Sr2YBiSe5 in Pnma was studied in DFT-r2SCAN, where its volume of the conventional unit cell equals 1063 Å³ and its number of formula units Z equals 4.
TaNb5C2N4 in C2/m was studied in DFT-PBE, where its volume of the conventional unit cell equals 263.5 Å³ and its number of atoms in the cell equals 24.